Formula	Symmetry	Theory	Hyperbolic bandwidth [eV]	Interband ε_2 averaged over 800–2500 nm
Sr2Rh4GaSn3	#115	r2SCAN meta-GGA	0.00	42
LaNiPdAl	#164	r2SCAN meta-GGA	0.00	33
LaNiCuGa5	#44	r2SCAN meta-GGA	0.00	34
Sr2In5Ga3	P-4m2	r2SCAN meta-GGA	0.00	31
Ca2In4Bi3	#12	r²SCAN+rVV10	0.00	62
Sc2NbZn	#123	r2SCAN meta-GGA	0.00	39
La2Pt4Ge3As	#115	r2SCAN meta-GGA	0.00	29
LaNi12B6	#36	r2SCAN meta-GGA	0.00	45